Simulation summary

trigonal Pt2Ti4C2N (space group P-3m1, no. 164) by PBEsol -> cell volume V (9 atoms) 104.8 Å³
orthorhombic Co2FeMn (space group Imm2, no. 44) by MEAM (force field) -> cell volume V (Z = 2) 91.76 Å³
tetragonal Al2TiLi (space group I4/mmm, no. 139) by r²SCAN -> unit cell volume 127.4 Å³, number of atoms in the cell 8
orthorhombic TaV2TiC4 (space group Pmm2, no. 25) by PET-OMAD-S (machine-learned potential) -> cell volume V 76.93 Å³, number of formula units Z 1
hexagonal Be3MgKF9 (space group P-6c2, no. 188) by r²SCAN0 -> volume of the conventional unit cell 348.0 Å³, number of formula units Z 2
orthorhombic C2Si3 (space group Imma, no. 74) by PET-MAD-S 1.6 (machine-learned potential) -> cell volume V (20 atoms) 239.5 Å³, volume per atom 11.97 Å³
rhombohedral CuSr2O2Cl (space group R-3m, no. 166) by HSE06+D3 -> cell volume V (hexagonal axes) 369.4 Å³, number of formula units Z 3, volume per atom 20.52 Å³
NaHgP (space group P63mc) by r²SCAN -> unit-cell volume 138.5 Å³, number of atoms in the cell 6
tetragonal InScY (space group P4/nmm, no. 129) by r²SCAN -> unit cell volume (Z = 2) 162.3 Å³
HfNbCrN3 (space group C2/m) by MACE-MPA-0 (machine-learned potential) (remark: not the ground state) -> unit-cell volume 255.8 Å³, number of atoms in the cell 24
monoclinic CdZnAg8Mg2Li4 (space group P2/m, no. 10) by PBE -> volume of the unit cell 274.9 Å³, number of formula units Z 1
Zr3Co2Cu (space group P4/mmm) by r²SCAN -> unit cell volume 97.65 Å³, number of formula units Z 1
tetragonal Co4SrBaC4 (space group I422, no. 97) by PBEsol -> unit cell volume 325.1 Å³, number of formula units Z 2, volume per atom 16.26 Å³
C14 Mg2Sr (space group P63/mmc, no. 194) by PET-OMAD-S (machine-learned potential) -> cell volume 365.1 Å³, number of atoms in the cell 12, volume per atom 30.42 Å³
cubic SnHf3 (space group Pm-3m, no. 221) by LDA+U -> unit cell volume 81.02 Å³, number of formula units Z 1
tetragonal CoAg2Sr2O2S2 (space group I4/mmm, no. 139) by r²SCAN -> cell volume V 308.1 Å³, number of formula units Z 2, volume per atom 17.12 Å³